Calculated properties

Crystal  Space group  System  Method  Remark  Result
Mn5Rh6Zn  Immm  -  DFT-r2SCAN  -  plasma energy 3.42 eV; RMS Fermi velocity 3.01 ×10⁵ m/s; ρλ 14.9 ×10⁻¹⁶ Ω m²; lowest Drude plasma frequency 2.12 eV; ωp,max 4.33 eV; resistivity–mean free path product along the best axis 9.59 ×10⁻¹⁶ Ω m²
InTaO3  C2/m  -  r²SCAN+rVV10  -  enthalpy of formation -2.4 eV/atom
Cu2MgSiTe4  I-42m  -  r²SCAN+rVV10 and r²SCAN  -  effective longitudinal optical phonon frequency 33 meV
La3BiS6  R-3  -  r²SCAN+rVV10  -  ratio of bulk modulus to shear modulus 3.53; longitudinal wave speed cL 4.28 km/s; transverse sound velocity 1.94 km/s; average elastic wave velocity vm 2.19 km/s; θ_Debye 211 K; minimum lattice thermal conductivity 0.48 W/m·K
Yb2O2S  P-3m1  T = 300 K  DFT-r2SCAN  -  100 × F_cubic/F_harmonic at classical thermal displacements 16; four-phonon percentage of the total scattering rate of heat-carrying phonons 6; coherences' conductivity κC as a percentage of total lattice thermal conductivity 0.00
Ra3TiO5  I4/mcm  -  DFT-r2SCAN  -  principal EFG component Vzz at the Ti site -2.06 ×10²¹ V/m²; electric field gradient asymmetry η at the titanium nucleus 0.00; unsigned quadrupole coupling constant (QCC) of Ti 12.3 MHz; highest nuclear quadrupole resonance frequency of titanium 2.63 MHz
LaZn2Sn2  Cmcm  -  DFT-r2SCAN  -  spectral extent of optical hyperbolicity 0.00 eV; ⟨ε2^inter⟩ (800–2500 nm) 42
BaTa2O6  P-31m  Ba vacancy (VBa), growth conditions most conducive to defect formation  r²SCAN with HSE06 band edges  -  formation energy E_f of the defect with charge +1 for a Fermi level at the top of the valence band 3.73 eV; formation energy E_f of the defect with charge 0 for a Fermi level at the top of the valence band 5.09 eV; formation energy E_f of the defect with charge -1 for a Fermi level at the top of the valence band 5.70 eV; formation energy E_f of the defect with charge -2 for a Fermi level at the top of the valence band 6.99 eV
Sr6TeSe2S3  C2/m  hole transport  HSE06 with spin–orbit coupling  -  absolute Seebeck coefficient S(T = 600 K) at doping level N = 1e+18 cm⁻³ 559 μV K⁻¹; absolute Seebeck coefficient S(T = 600 K) at doping level N = 1e+19 cm⁻³ 362 μV K⁻¹; absolute Seebeck coefficient S(T = 600 K) at doping level N = 1e+20 cm⁻³ 179 μV K⁻¹; absolute Seebeck coefficient S(T = 600 K) at doping level N = 1e+21 cm⁻³ 46 μV K⁻¹
BaBe13  Fm-3c  -  DFT-r2SCAN  -  plasma energy 2.57 eV; RMS Fermi velocity 5.11 ×10⁵ m/s; ρλ 39.6 ×10⁻¹⁶ Ω m²
Ca2Pd3In  R-3m  -  DFT-r2SCAN  -  mass density 7.026 g/cm³; ⟨dNN⟩ 2.852 Å; a 5.711 Å; cell length c 12.91 Å; mean In-site bond distance (CN = 6) 2.710 Å
Ca2VO4Cl  Pbcm  F dopant on an O site (F(O)), Wyckoff position 8e at (0.21, 0.57, 0.03)  r²SCAN with HSE06 band edges  further charges may be stable  300 K emission peak width (FWHM) for capture of a VBM hole by the 0 charge state 0.73 eV